Simulation summary

CuAu-I ordered InGaAs2 (space group P-4m2), Si on Ga's site next to a vacancy of Ga, an ordered alloy by r²SCAN (remark: Si_Ga–v_Ga(-2) can rearrange into a lower defect; Si_Ga–v_Ga can rearrange into a lower defect) → lowest energy found relative to the nearest pair (charge -2, 5.87 Å apart) 0.26 eV, lowest energy found relative to the nearest pair (charge -2, 5.92 Å apart) 0.29 eV
diamond cubic Si, C-Ge pair (C_Si–Ge_Si) by r²SCAN → lowest energy found relative to the nearest pair (charge 0, 3.85 Å apart) -0.12 eV, lowest energy found relative to the nearest pair (charge 0, 4.52 Å apart) -0.09 eV, lowest energy found relative to the nearest pair (charge 0, 5.45 Å apart) -0.10 eV
monoclinic ZrO2 (space group P21/c), Ca-Sc pair (Ca_Zr–Sc_Zr) by r²SCAN → lowest energy found relative to the nearest pair (charge -3, 4.56 Å apart) -0.06 eV
cubic diamond (C), Be-N pair (Be_C–N_C) by r²SCAN → lowest energy found relative to the nearest pair (charge -1, 2.52 Å apart) 2.37 eV, lowest energy found relative to the nearest pair (charge -1, 2.95 Å apart) 2.59 eV, lowest energy found relative to the nearest pair (charge -1, 3.56 Å apart) 2.83 eV
wurtzite AlN (space group P63mc), S on N's site next to a vacancy of Al by r²SCAN (remark: S_N–v_Al can rearrange into a lower defect) → lowest energy found relative to the nearest pair (charge -2, 3.08 Å apart) 1.83 eV, lowest energy found relative to the nearest pair (charge -2, 3.64 Å apart) 2.02 eV, lowest energy found relative to the nearest pair (charge -2, 4.37 Å apart) 1.96 eV
zincblende GaAs (space group F-43m), C-Se pair (C_As–Se_As) by r²SCAN → lowest energy found relative to the nearest pair (charge 0, 5.67 Å apart) 0.08 eV
Cu2O (space group Pn-3m), copper divacancy (V_Cu–V_Cu) by r²SCAN → lowest energy found relative to the nearest pair (charge -2, 4.25 Å apart) -0.06 eV
zinc-blende InP (space group F-43m), Cd on In's site next to S on P's site by r²SCAN → lowest energy found relative to the nearest pair (charge 0, 4.9 Å apart) 0.28 eV
monoclinic HfO2, Sn-Ta pair (Sn_Hf–Ta_Hf) by r²SCAN → lowest energy found relative to the nearest pair (charge +1, 4.54 Å apart) 0.09 eV